Calculated properties

Q: What does optPBE-vdW give for RbCdSbBr2Cl4 [C2]?
A: The cell volume is 615.0 Å³, the number of atoms in the cell is 18 and the volume per atom is 34.17 Å³.

Task: estimate the PBE0 result for perovskite YTiO3 [Pnma].
Answer: cell volume 230.0 Å³ and number of formula units Z 4

Task: estimate the r²SCAN result for SrLa2O4 [Pm].
Answer: cell volume (14 atoms) 238.7 Å³

Task: estimate the r²SCAN+U+rVV10 result for ilmenite-type TiSnO3.
Answer: cell volume (hexagonal axes, 30 atoms) 457.2 Å³ and volume per atom 15.24 Å³

Q: What does GGA-PBEsol give for TlAsSe2 [P21/c]?
A: The cell volume is 1684 Å³ and the number of formula units Z is 16.

Task: estimate the HSE result for LuScSe2 [P4/mmm].
Answer: cell volume (4 atoms) 85.09 Å³

Q: What does r²SCAN give for LaPd2Hg2 [Fmmm]?
A: The cell volume (Z = 4) is 448.8 Å³.

Q: What does GGA-PBEsol give for MgCd3Zn2Te6 [P3m1]?
A: The cell volume (12 atoms) is 383.5 Å³.

Q: What does PET-OMat-S (machine-learned potential) give for SrHfO3 [R-3]?
A: The cell volume (hexagonal axes) is 452.2 Å³ and the number of atoms in the cell is 30.

Task: estimate the r²SCAN+rVV10 result for MnWCl7 [P1].
Answer: cell volume (18 atoms) 443.7 Å³ and volume per atom 24.65 Å³

Q: What does revTPSS give for MgAs2 [I4122]?
A: The cell volume is 287.7 Å³ and the number of formula units Z is 4.

Task: estimate the r²SCAN result for baddeleyite-type TiO2 [P21/c].
Answer: cell volume 116.0 Å³ and number of formula units Z 4

Task: estimate the HSE result for K2SO4 [Pnma].
Answer: cell volume (28 atoms) 445.8 Å³

Task: estimate the GGA-PBEsol result for PtPd2Li [P4/mmm].
Answer: cell volume 55.69 Å³ and number of formula units Z 1

Q: What does vdW-DF-cx give for layered LiCoO2?
A: The cell volume (hexagonal axes) is 95.88 Å³, the number of formula units Z is 3 and the volume per atom is 7.990 Å³.

Task: estimate the r²SCAN+SOC result for Au6LiAg [Cmmm].
Answer: cell volume 269.2 Å³ and number of formula units Z 2